{"formula": "cerium platinum oxide Ce4PtO9", "sg": "Fmmm", "xc": "r2SCAN", "magnetic moment [μB per formula unit]": 0.00}